Calculated properties

Q: What does r²SCAN give for In2VO5 (indium vanadium oxide) (Pnma)?
A: The cell volume V is 374.1 Å³ and the number of atoms in the cell is 32.